Calculated properties

1. Ga24TaB7N32 (P1): HSE06 unit cell volume (Z = 1) 673.9 Å³
2. W2Mo2S3Se5 (P3m1): PBE+D3(BJ) unit cell volume 225.8 Å³, number of formula units Z 1, volume per atom 18.81 Å³
3. ScTaS2Te2 (P3m1): PBE+D3(BJ) unit cell volume (Z = 1) 140.8 Å³
4. NbRhSn half-Heusler: r2SCAN+rVV10 unit cell volume (12 atoms) 232.3 Å³
5. MgZrAg (P4/nmm): r2SCAN+SOC unit cell volume 122.3 Å³, number of formula units Z 2
6. ZnCd$_{3}$Te$_{4}$ (P-43m): PBEsol unit cell volume 260.3 Å³, number of atoms in the cell 8
7. Ta$_{3}$Mo (Immm): PBEsol unit cell volume 136.0 Å³, number of atoms in the cell 8
8. YPdZnSi$_{2}$ (I-4m2): r2SCAN unit cell volume 168.1 Å³, number of formula units Z 2